DFT results

MgCd<sub>4</sub>O<sub>5</sub> (space group I-4, no. 82), mobile electrons | r²SCAN+SOC (remark: The undoped crystal's own electrons and holes change the coefficient by 10 μV/K or more up to 10¹⁸ per cm³ at 900 K, and the second set's often at heavier doping and lower temperature too. Those values hang on the gap, and on giving electrons and holes the same relaxation time. r2SCAN usually makes a gap too narrow. HSE06 gives these bands a gap of 1.62 eV) | maximum S²σ/τ at 300 K: 1.5 ×10¹⁰ W/(m K² s) | maximum S²σ/τ at 600 K: 4.2 ×10¹⁰ W/(m K² s) | maximum S²σ/τ at 900 K: 7.9 ×10¹⁰ W/(m K² s)
euclase (BeAlSiO<sub>4</sub>(OH)), mobile electrons | HSE06+SOC | maximum S²σ/τ at 300 K: 2.8 ×10¹⁰ W/(m K² s) | maximum S²σ/τ at 600 K: 8.2 ×10¹⁰ W/(m K² s) | maximum S²σ/τ at 900 K: 15 ×10¹⁰ W/(m K² s)
SrYAgTe2Se (space group Cmcm), holes | HSE06+SOC | maximum S²σ/τ at 300 K: 5.0 ×10¹⁰ W/(m K² s) | maximum S²σ/τ at 600 K: 14 ×10¹⁰ W/(m K² s) | maximum S²σ/τ at 900 K: 24 ×10¹⁰ W/(m K² s)
Si<sub>2</sub>BAs (space group I-42d, no. 122), positive charge carriers (holes) | HSE06+SOC | maximum S²σ/τ at 300 K: 12 ×10¹⁰ W/(m K² s) | maximum S²σ/τ at 600 K: 40 ×10¹⁰ W/(m K² s) | maximum S²σ/τ at 900 K: 76 ×10¹⁰ W/(m K² s)
CaBi<sub>2</sub>ZrO<sub>6</sub> (space group R3, no. 146), positive charge carriers (holes) | r²SCAN+SOC (remark: The holes are so heavy that they may hop rather than move in bands, which the calculation assumes) | maximum S²σ/τ at 300 K: 9.4 ×10¹⁰ W/(m K² s) | maximum S²σ/τ at 600 K: 8.3 ×10¹⁰ W/(m K² s) | maximum S²σ/τ at 900 K: 8.7 ×10¹⁰ W/(m K² s)
ZnBeTe<sub>2</sub> (space group P-4m2, no. 115), positive charge carriers (holes) | r²SCAN+SOC | maximum S²σ/τ at 300 K: 5.3 ×10¹⁰ W/(m K² s) | maximum S²σ/τ at 600 K: 17 ×10¹⁰ W/(m K² s) | maximum S²σ/τ at 900 K: 33 ×10¹⁰ W/(m K² s)
K2Pt(IO3)6 (space group R-3), holes | r²SCAN+SOC (remark: The holes are so heavy that they may hop rather than move in bands, which the calculation assumes) | maximum S²σ/τ at 300 K: 3.4 ×10¹⁰ W/(m K² s) | maximum S²σ/τ at 600 K: 2.7 ×10¹⁰ W/(m K² s) | maximum S²σ/τ at 900 K: 2.2 ×10¹⁰ W/(m K² s)
NaCaIrH<sub>6</sub> (space group F-43m, no. 216), mobile electrons | r²SCAN+SOC | maximum S²σ/τ at 300 K: 9.1 ×10¹⁰ W/(m K² s) | maximum S²σ/τ at 600 K: 25 ×10¹⁰ W/(m K² s) | maximum S²σ/τ at 900 K: 44 ×10¹⁰ W/(m K² s)
SnTeSe4 (space group C2/m), holes | r²SCAN+SOC (remark: The undoped crystal's own electrons and holes change the coefficient by 10 μV/K or more up to 10¹⁸ per cm³ at 300 K, up to 10¹⁹ at 600 K and up to 10²⁰ at 900 K, and the second set's often at heavier doping and lower temperature too. Those values, of which some even have their sign reversed, hang on the gap, and on giving electrons and holes the same relaxation time. r2SCAN usually makes a gap too narrow. HSE06 gives these bands a gap of 0.47 eV) | maximum S²σ/τ at 300 K: 13 ×10¹⁰ W/(m K² s) | maximum S²σ/τ at 600 K: 36 ×10¹⁰ W/(m K² s) | maximum S²σ/τ at 900 K: 57 ×10¹⁰ W/(m K² s)
BaAu<sub>2</sub>SnSeS<sub>3</sub> (space group P1, no. 1), mobile electrons | r²SCAN+SOC (remark: The undoped crystal's own electrons and holes change the coefficient by 10 μV/K or more up to 10¹⁸ per cm³ at 900 K, and the second set's often at heavier doping and lower temperature too. Those values hang on the gap, and on giving electrons and holes the same relaxation time. r2SCAN usually makes a gap too narrow. HSE06 gives these bands a gap of 1.42 eV) | maximum S²σ/τ at 300 K: 5.8 ×10¹⁰ W/(m K² s) | maximum S²σ/τ at 600 K: 11 ×10¹⁰ W/(m K² s) | maximum S²σ/τ at 900 K: 16 ×10¹⁰ W/(m K² s)
AgZnAsS<sub>3</sub> (space group Cc, no. 9), positive charge carriers (holes) | HSE06+SOC | maximum S²σ/τ at 300 K: 12 ×10¹⁰ W/(m K² s) | maximum S²σ/τ at 600 K: 25 ×10¹⁰ W/(m K² s) | maximum S²σ/τ at 900 K: 30 ×10¹⁰ W/(m K² s)
SrBiO<sub>2</sub>I (space group Cmcm, no. 63), mobile electrons | HSE06+SOC | maximum S²σ/τ at 300 K: 10 ×10¹⁰ W/(m K² s) | maximum S²σ/τ at 600 K: 19 ×10¹⁰ W/(m K² s) | maximum S²σ/τ at 900 K: 28 ×10¹⁰ W/(m K² s)
Ga<sub>7</sub>AlAs<sub>8</sub> (space group F-43m, no. 216), positive charge carriers (holes) | r²SCAN+SOC | maximum S²σ/τ at 300 K: 9.5 ×10¹⁰ W/(m K² s) | maximum S²σ/τ at 600 K: 34 ×10¹⁰ W/(m K² s) | maximum S²σ/τ at 900 K: 61 ×10¹⁰ W/(m K² s)
tungsten dichloride dioxide (space group Pmc2<sub>1</sub>, no. 26), positive charge carriers (holes) | HSE06+SOC | maximum S²σ/τ at 300 K: 26 ×10¹⁰ W/(m K² s) | maximum S²σ/τ at 600 K: 40 ×10¹⁰ W/(m K² s) | maximum S²σ/τ at 900 K: 42 ×10¹⁰ W/(m K² s)
CuMgVO<sub>4</sub> (space group Cmcm, no. 63), mobile electrons | r²SCAN+SOC (remark: The undoped crystal's own electrons and holes change the coefficient by 10 μV/K or more up to 10¹⁸ per cm³ at 900 K, and the second set's often at heavier doping and lower temperature too. Those values hang on the gap, and on giving electrons and holes the same relaxation time. r2SCAN usually makes a gap too narrow. HSE06 gives these bands a gap of 2.62 eV; The electrons are so heavy that they may hop rather than move in bands, which the calculation assumes) | maximum S²σ/τ at 300 K: 12 ×10¹⁰ W/(m K² s) | maximum S²σ/τ at 600 K: 21 ×10¹⁰ W/(m K² s) | maximum S²σ/τ at 900 K: 23 ×10¹⁰ W/(m K² s)
AuScSnTe3 (space group P21/m), electrons | HSE06+SOC | (PF/τ)_max (300 K, abs(S) ≥ 100 μV/K): 12 ×10¹⁰ W/(m K² s)